Formula & Symmetry & Theory & Result \\
\hline
MgNi$_{5}$P & P4/mmm, No. 123 & DFT (r2SCAN) & E_above_hull 64 meV atom⁻¹; crystal binding energy relative to isolated atoms 4.35 eV/atom; total DOS at the Fermi energy 0.60 per eV per atom; unenhanced Sommerfeld coefficient γ 9.94 mJ/(mol K²); ρ$_{calc}$ 7.11 g cm⁻³ \\
ScPd$_{5}$Al & P4/mmm, No. 123 & DFT (r2SCAN) & E_above_hull 73 meV atom⁻¹; crystal binding energy relative to isolated atoms 4.80 eV/atom; total DOS at the Fermi energy 0.34 per eV per atom; unenhanced Sommerfeld coefficient γ 5.60 mJ/(mol K²); ρ$_{calc}$ 9.00 g cm⁻³ \\
SrAu$_{10}$Ga$_{2}$ & Fmmm, No. 69 & DFT (r2SCAN) & E_above_hull 36 meV atom⁻¹; crystal binding energy relative to isolated atoms 3.47 eV/atom; total DOS at the Fermi energy 0.26 per eV per atom; unenhanced Sommerfeld coefficient γ 8.1 mJ/(mol K²); ρ$_{calc}$ 14.68 g cm⁻³; ΔH$_{f}$ (incl. SOC) -0.256 eV/atom \\
LaYPtAg & F$\bar{4}$3m, No. 216 & DFT (r2SCAN) & E_above_hull 96 meV atom⁻¹; crystal binding energy relative to isolated atoms 4.88 eV/atom; total DOS at the Fermi energy 0.67 per eV per atom; unenhanced Sommerfeld coefficient γ 6.32 mJ/(mol K²); ρ$_{calc}$ 9.14 g cm⁻³; ΔH$_{f}$ (incl. SOC) -0.714 eV/atom \\
AgZnPO4 & P21/c & DFT (r2SCAN) & S$_{vib}$(50 K) 22.4 J/(mol K); S$_{vib}$(100 K) 58.1 J/(mol K); S$_{vib}$(200 K) 116.2 J/(mol K); S$_{vib}$(298 K) 161.0 J/(mol K); S$_{vib}$(600 K) 259.7 J/(mol K); S$_{vib}$(1000 K) 342.3 J/(mol K) \\
ZrNbFe$_{2}$ & P4/mmm, No. 123 & PBEsol+DMFT & Sommerfeld coefficient 30.232 mJ/(mol K²) \\
Y$_{3}$Bi$_{2}$Se & Immm, No. 71 & r2SCAN+rVV10 & E_above_hull 19 meV atom⁻¹; crystal binding energy relative to isolated atoms 4.89 eV/atom; total DOS at the Fermi energy 0.33 per eV per atom; unenhanced Sommerfeld coefficient γ 4.62 mJ/(mol K²); ρ$_{calc}$ 7.38 g cm⁻³; ΔH$_{f}$ (incl. SOC) -1.406 eV/atom \\
CaSbAsO$_{6}$ & P$\bar{3}$1c, No. 163 & DFT (r2SCAN) & S$_{vib}$(50 K) 8.1 J/(mol K); S$_{vib}$(100 K) 31.5 J/(mol K); S$_{vib}$(200 K) 90.9 J/(mol K); S$_{vib}$(298 K) 146.7 J/(mol K); S$_{vib}$(600 K) 276.3 J/(mol K); S$_{vib}$(1000 K) 384.3 J/(mol K) \\